Simulation summary

Q: What does PBEsol+DMFT at 600 K with a fixed double counting give for filled skutterudite LaFe4Sb12 (double counting: fixed, kelvin: 600)?
A: The proportion of states on the magnetic ions at the poorer edge of the DMFT band gap, defined as 0 if the gap is absent or set by a broad band is 0.0 %.

Q: What does PET-MAD-S 1.6 (machine-learned potential) give for YGaN2 [P-4m2, #115]?
A: The volume is 14.6 Å³/atom.

Q: What does GW (G0W0@PBE) give for GeSi3C4 [P3m1, #156]?
A: The calculated smallest direct gap is 4.184 eV.

Q: What does r2SCAN give for CoNbTe2 [Pmna, #53]?
A: The formation enthalpy is -0.37 eV atom⁻¹.

Q: What does r²SCAN+rVV10, for the best-conducting or the mean polarisation give for Li5Cu2Si2 [P-3m1, #164]?
A: The energy of the lowest-lying plasmon mode for the most conducting or the mean polarization is 2.59 eV.

Task: estimate the r2SCAN result for Cs2LiOsO6 [Fmm2, #42].
Answer: volume 16.7 Å³/atom

Q: What does r²SCAN+rVV10 give for Li2CuVO4 [I-42m, #121]?
A: The formation enthalpy is -2.17 eV atom⁻¹.

Q: What does PBEsol give for ScGaAlN3 [P3m1, #156]?
A: The hole effective mass mh* harmonically averaged over directions is 0.690 m₀, the Voigt–Reuss–Hill shear modulus is 145.2 GPa, the modulus of elasticity (Hill average) is 360.3 GPa, the stiffness matrix element C11 is 472.9 GPa and the stiffness matrix element C12 is 130.4 GPa.

Task: estimate the r2SCAN result for NaZnNi2O4 [C2/m].
Answer: formation enthalpy -1.36 eV atom⁻¹

Task: estimate the r²SCAN+rVV10 result for CuGaCl4 [P-42c].
Answer: formation enthalpy -1.16 eV atom⁻¹

Q: What does at 1550 nm, r²SCAN carried to HSE06's gap by Miller's rule give for SrPbCl4 [Pmn2_1, #31] (wavelength: 1550)?
A: The max. d_eff (phase-matched, λ = 1550 nm) is 1.78 pm/V, the phase-matched figure of merit d_eff²/n³ at 1550 nm is 0.44 pm²/V², the d_powder(1550 nm) is 1.57 pm/V and the second-order nonlinear coefficient d at 1550 nm for identically polarised fields, maximised over direction is 2.46 pm/V.

Q: What does PBEsol give for LaIrSi3 [I4mm, #107] (+2% (001) biaxial strain)?
A: The resistivity ρ at 300 K is 28.1 μΩ·cm.

Task: estimate the PBEsol result for Cs2HgO2 [I4/mmm, #139].
Answer: stiffness matrix element C33 58.95 GPa, stiffness matrix element C44 7.99 GPa, polycrystalline Poisson's ratio ν (Hill average) 0.327, speed of sound (longitudinal, polycrystalline) 2.513 km s⁻¹, shear sound speed (polycrystalline) 1.274 km s⁻¹ and Debye temperature (elastic) 140.4 K

Task: estimate the PBE result for cubic cesium hexaiodozirconate.
Answer: volume 48.2 Å³/atom

Q: What does PET-OMat-S (machine-learned potential) give for Ga3Sb2P [Imm2]?
A: The formation enthalpy is -0.20 eV atom⁻¹.

Q: What does PBE give for γ-lithium metaborate?
A: The mass per unit volume is 2.82 g/cc, the formation energy ΔEcp relative to the most competing phases is 9 meV per atom and the crystal binding energy relative to isolated atoms is 5.90 eV atom⁻¹.
Measurements on LiBO2 (P21/c) find a density of 2.18 g/cm³.

Task: estimate the PBEsol result for YSc3InN5 [Cmmm, #65].
Answer: E − E(I4mm ordering) 6.484 meV per atom

Q: What does r2SCAN give for YNi2ScO6 [R3]?
A: The formation enthalpy is -2.42 eV atom⁻¹.

Task: estimate the HSE06 result for Sc2PtHgSn2 [R3m, #160].
Answer: net magnetization 0.00 μB per atom

Task: estimate the LDA result for RuCu2Al [F-43m, #216] (remark: doubtful).
Answer: near-Fermi-level density of states (DOS, window half-width ≈ 0.2 eV) 0.362 states/eV per atom

Task: estimate the r²SCAN+rVV10 result for RbTiF4 [Pmma, #51].
Answer: mass per unit volume 3.67 g/cc and crystal binding energy relative to isolated atoms 5.09 eV atom⁻¹

Q: What does PBE give for CaGaGeH [P3m1]?
A: The mass per unit volume is 4.26 g/cc, the formation energy ΔEcp relative to the most competing phases is -10 meV per atom and the crystal binding energy relative to isolated atoms is 3.06 eV atom⁻¹.

Q: What does PBEsol with the coupling to phonons give for Na7Cd [Fm-3m, #225]?
A: The electronic specific heat coefficient γ is 13.58 mJ/(mol K²).

Task: estimate the PBEsol result for a (11-20)-oriented surface of CdHgTe2 [P3m1, #156] (4.6 Å thick).
Answer: VBM depth below vacuum 5.37 eV